{"compound": "Au3In2Ga2", "space_group": "C2/m, #12", "method": "DFT-r2SCAN", "states at the Fermi level per eV per atom of its element (Au 5d)": 0.077, "states at the Fermi level per eV per atom of its element (In 5s)": 0.12, "states at the Fermi level per eV per atom of its element (In 5p)": 0.32, "states at the Fermi level per eV per atom of its element (Ga 4s)": 0.073, "states at the Fermi level per eV per atom of its element (Ga 4p)": 0.37}
{"compound": "Hg3CdS4", "space_group": "I-42m, #121", "system": "F replacing S (F_S), at the allowed chemical potentials that minimize its formation energy", "method": "r²SCAN+rVV10 with HSE06 band edges", "formation energy with Fermi level in mid gap [eV]": 0.47}
{"compound": "BaCaVF6", "space_group": "P-31c, #163", "method": "r²SCAN+U", "magnetisation [T]": 0.22}
{"compound": "YLu3Zr2P6", "space_group": "Amm2", "system": "+1.5% biaxial strain in the (010) plane, other dimensions held", "method": "DFT-HSE06", "density of states within about 0.4 eV of the Fermi level [states/eV per atom]": 0.224, "energy relative to the unstrained cell [meV/atom]": 8.022, "mean in-plane stress, positive in tension [GPa]": 4.072}
{"compound": "MgCdO2", "space_group": "R3m", "system": "at 8 GPa", "method": "DFT-r2SCAN", "volume [Å³/atom]": 13.1}
{"compound": "CaCoF5", "space_group": "C2/c", "method": "r²SCAN+U", "bulk over shear modulus": 2.49, "longitudinal sound speed [km/s]": 6.11, "transverse sound speed [km/s]": 3.13, "mean sound speed [km/s]": 3.50, "Debye temperature [K]": 430, "minimum lattice thermal conductivity [W/(m K)]": 1.2}
{"compound": "Na2SrThBr8", "space_group": "P2/m, #10", "method": "r²SCAN+rVV10", "electrons per atom (filled shells, Th 6d)": 2.1, "electrons per atom (filled shells, Th 5f)": 0.6, "band centre from the valence band top (filled shells, Th 5f) [eV]": -1.59, "electrons per atom (filled shells, Br 4p)": 5.5, "band centre from the valence band top (filled shells, Br 4p) [eV]": -1.58}
{"compound": "Sr4CeHfO8", "space_group": "P2/m, #10", "method": "r²SCAN with spin–orbit coupling", "valence spin splitting [meV]": 0.00, "valence spin splitting coefficient α [eV Å]": 0.00, "conduction spin splitting [meV]": 0.00, "conduction spin splitting coefficient α [eV Å]": 0.00}
{"compound": "EuRh3C", "space_group": "Pm-3m, #221", "method": "DFT-r2SCAN", "bulk modulus [GPa]": 192}
{"compound": "InSnF3", "space_group": "Cmcm", "method": "r²SCAN and r²SCAN+rVV10", "remark": "has imaginary modes", "electronic permittivity": 4.47, "refractive index": 2.11, "birefringence": 0.218, "reflectance below the gap": 0.128, "electronic polarisability [Å³ per formula unit]": 11.8, "highest polar longitudinal frequency [cm-1]": 460}
{"compound": "Pt5InP", "space_group": "P4/mmm, #123", "system": "Al in dilute solid solution", "method": "DFT-r2SCAN", "remark": "it replaces In", "heat of solution at saturation [eV]": 0.10, "change of volume [Å³ per solute atom]": -5.4}
{"compound": "Lu2Y2GaN5", "space_group": "R-3m, #166", "method": "DFT-HSE06", "elastic Debye temperature [K]": 443.9}
{"compound": "SrCa3Sb4S8F4", "space_group": "P1", "method": "DFT-r2SCAN", "formation energy [eV/atom]": -1.93}
{"compound": "SnSi3CGe3", "space_group": "Pmm2", "system": "P substituting for C, 1 in 4", "method": "DFT-r2SCAN", "lattice constant a [Å]": 3.870, "lattice constant b [Å]": 7.744, "lattice constant c [Å]": 5.330, "mean distance from the doped site to its 4 nearest neighbours [Å]": 2.394, "change in volume per atom [%]": 3.025}
{"compound": "Zr2SSe2Te", "space_group": "Cm, #8", "method": "rev-vdW-DF2", "density of states within about 0.2 eV of the Fermi level [states/eV per atom]": 0.120}
{"compound": "La3Cu4Al2", "space_group": "C2/m", "method": "DFT-r2SCAN", "electrons per atom (filled shells, La 5d)": 2.3, "band centre from the Fermi level (filled shells, La 5d) [eV]": -1.86, "electrons per atom (filled shells, La 4f)": 0.1, "band centre from the Fermi level (filled shells, La 4f) [eV]": -1.60, "electrons per atom (filled shells, Cu 3d)": 9.7, "band centre from the Fermi level (filled shells, Cu 3d) [eV]": -3.37}